First-principles data

Within HSE06+SOC, lead sulfide [Pnma] is found to have a Seebeck coefficient S (undoped, DOS scattering, 900 K) of -202 μV K⁻¹.
the Ca1 P4(0 0 1) surface [P2₁/c] (outermost layer half a layer of Ca, subsurface P, from the bulk band edges) was studied in HSE, where its E_vac − E_VBM equals 3.83 eV.
Within r²SCAN+rVV10, rhombohedral Sb2Te3 [R-3m] is found to have a minimum antimony–tellurium bond distance d_min of 3.00 Å.
Ag2 La8 N1 Ru1 [P1̄] was studied in r²SCAN, where its Vzz at the N nucleus equals 1.82 ×10²¹ V/m², its EFG asymmetry parameter η at the N site equals 0.83, its absolute value of the nuclear quadrupole coupling constant of nitrogen equals 0.897 MHz and its highest-frequency N NQR line equals 0.860 MHz.
Within r²SCAN, Cr3 S5 Tl1 [C2/m] is found to have a Vzz at the Tl nucleus of -6.26 ×10²¹ V/m² and an EFG asymmetry parameter η at the Tl site of 0.02.
Ag1 Cl3 Fe1 [C2/m] was studied in r²SCAN+U+rVV10, where its in-plane electron effective mass equals 1.8 m_e, its electron density-of-states effective mass equals 5.5 m_e, its effective density of states in the conduction band at room temperature equals 3.2e+20 per cm³, its CB1–CB2 separation within the CBM spin channel equals 0.10 eV, its hole mass equals 18 m_e and its hole effective mass parallel to the layers equals 12 m_e.
Electron carriers in Ag2 P2 Si1 [I4̄2d] was studied in HSE06+SOC, where its thermopower S with 1e+18 carriers/cm³ at room temperature equals -347 μV K⁻¹, its thermopower S with 1e+19 carriers/cm³ at room temperature equals -157 μV K⁻¹ and its thermopower S with 1e+20 carriers/cm³ at room temperature equals -36 μV K⁻¹.
Ba1 Ca1 Sb2 Sn1 [Cmc2₁] was studied in r²SCAN+rVV10, where its occupied Sb 5s band centre relative to the VBM equals -8.61 eV, its 5p orbital population per Sb atom (occupied states) equals 4.3 and its occupied Sb 5p band centre relative to the VBM equals -1.65 eV.
Within r²SCAN, Ca2 F2 Ge1 Te2 [P4̄m2] is found to have a calculated energy band gap of 1.10 eV.
Within HSE, CuPt-ordered In₀.₅Ga₀.₅P (carriers: electrons) is found to have a minimum vertical separation between the two lowest conduction bands near the CBM (HSE06, up to 5 eV) of 0.98 eV.
Within r²SCAN+U, Cr1 Cs1 F6 Mg1 [P312] is found to have a Vzz at the Cs nucleus of -14.1 ×10²¹ V/m², an EFG asymmetry parameter η at the Cs site of 0.00, an absolute value of the nuclear quadrupole coupling constant of cesium of 1.17 MHz, a highest-frequency Cs NQR line of 0.250 MHz, a Vzz at the Mg nucleus of 0.55 ×10²¹ V/m² and an EFG asymmetry parameter η at the Mg site of 0.00.
Within AM05, In1 Pt2 Zn1 [Pmm2] is found to have a volume per atom of 15.8 Å³ per atom.
a Pt₃Mn gate on a-SiO₂ was studied in r²SCAN with HSE06 band edges (remark: a learned potential made the glass; doubtful), where its φBp equals 4.269 eV.
Within r²SCAN+rVV10, Pt3RhSe8 [R-3m] is found to have an interband imaginary permittivity ε″ at 0.5 eV of 19, an interband imaginary permittivity ε″ at 0.75 eV of 7.6, an interband imaginary permittivity ε″ at 1 eV of 10, an interband imaginary permittivity ε″ at 1.25 eV of 12, an interband imaginary permittivity ε″ at 1.5 eV of 12 and an interband imaginary permittivity ε″ at 2 eV of 14.
the Pd (001)/Hf-terminated orthorhombic perovskite-type SrHfO₃ (010) interface was studied in r²SCAN+rVV10, where its interfacial spacing d equals 2.12 Å.
A neutral C-site vacancy in C8 Ta1 W7 [P6̄m2] (C-rich) was studied in r²SCAN, where its formation energy E_f equals 1.88 eV.
Hf1 Na3 Se6 V2 [C2/m] was studied in r²SCAN, where its energy above the ground-state hull equals 0.0 meV/atom, its cohesion energy equals 4.18 eV atom⁻¹, its mass per unit volume equals 5.26 g/cc and its DFT+SOC formation energy equals -1.337 eV atom⁻¹.
Within r²SCAN with HSE06 band edges, Sr on Ag's site in Ag2MgGeO4 [I-4] (site 2c at 0 0.5 0.25) (remark: further charges may be stable) is found to have a (1+/0) charge transition level below the CBM of 0.05 eV.
Within r²SCAN+U, RaSr2CoO5 [I4/mcm] is found to have a Vzz at the Ra nucleus of -23.7 ×10²¹ V/m², an EFG asymmetry parameter η at the Ra site of 0.00, a Vzz at the Sr nucleus of -7.16 ×10²¹ V/m², an EFG asymmetry parameter η at the Sr site of 0.43, an absolute value of the nuclear quadrupole coupling constant of strontium of 52.8 MHz and a highest-frequency Sr NQR line of 8.67 MHz.
Within r²SCAN, Gd1 Hg1 Ni2 [Pmma] is found to have a plasma energy of 3.88 eV, an rms electron group velocity at EF of 3.96 ×10⁵ m/s, a λ × ρ0 of 13.8 ×10⁻¹⁶ Ω m², a minimum unscreened plasma frequency of 3.57 eV, a ħω_p (max) of 4.22 eV and a ρλ product along the best axis of 11.7 ×10⁻¹⁶ Ω m².
Within DD-PBE0, As replacing Se in Cu2 Li1 Se4 Ta1 [P4̄2m] (1 in 16) is found to have a calculated widest gap in the density of states around EF of 1.528 eV, a calculated ε(lowest unoccupied) − ε(highest occupied) of 0.956 eV, a total spin magnetic moment of the cell of 1 μ_B and a max. atomic spin moment ms of 0.230 μ_B.
Within r²SCAN+rVV10, a-Ga₁₄Sn₁₃.₂Zn₁₂.₈O₆₀.₁ (remark: a learned potential made the glass) is found to have a harmonic heat capacity at 500 K of 0.515 kJ/(kg K) and a harmonic heat capacity at 600 K of 0.532 kJ/(kg K).
ordered LaSc₂In₀.₅Ga₂.₅ [I4/mmm] was studied in r²SCAN, where its mass per unit volume equals 5.851 g/cc, its avg. NN distance rNN equals 2.976 Å, its cell parameter a equals 4.963 Å, its lattice constant c equals 21.22 Å, its avg. distance from In to its 13 NNs equals 3.148 Å and its avg. distance from Ga to its 13 NNs equals 3.206 Å.
As2 Ga2 In5 Sb5 [R3m] was studied in PET-OMat-S (machine-learned potential), where its Voigt–Reuss–Hill shear modulus equals 20.60 GPa, its E_VRH equals 52.87 GPa, its c11 equals 71.93 GPa, its c12 equals 27.07 GPa, its c13 equals 22.05 GPa and its c33 equals 79.60 GPa.
Within HSE, Ni substituting for Li in beta-LiPb [Pm-3m] (6.25% Ni) is found to have a DOS near EF (about ±0.4 eV) of 0.322 states/eV per atom.
Within r²SCAN, a random mixed crystal of Mo₀.₁₂₅Nb₁.₈₇₅O₅ [C2/c] is found to have a ΔEf of -2.83 eV atom⁻¹.
Within r²SCAN+SOC, brownmillerite barium indate is found to have a Seebeck coefficient Sa of the undoped material at 900 K of -894 μV K⁻¹, an intrinsic Seebeck coefficient along the b axis at 900 K of -295 μV K⁻¹ and an intrinsic c-axis thermopower at 900 K of -87 μV K⁻¹.
Within r²SCAN, the Bi2 I1 Lu1 O4(0 0 1) surface [P4/mmm] is found to have an E_vac − E_VBM of 6.72 eV.
Au1 In1 Sb1 [F4̄3m] was studied in LDA, where its DOS near EF (about ±0.2 eV) equals 0.574 states/eV per atom and its average Fermi velocity equals 7.900 10⁵ m/s.
Within r²SCAN, Cu3 Nb1 S2 Se2 [Cmm2] is found to have a hole polaron coupling constant α of 0.11 and a Fröhlich α for electrons of 0.13.
Within HSE, the (101) surface of Rb2PdBr4Cl2 [I4/mmm] (17.6 Å film) is found to have a calculated energy band gap of 1.72 eV.
the Co1 Ni1 Si1(1 1 0) surface [Pnma] (5.9 Å film) was studied in GGA-PBEsol, where its vacuum work function equals 4.94 eV.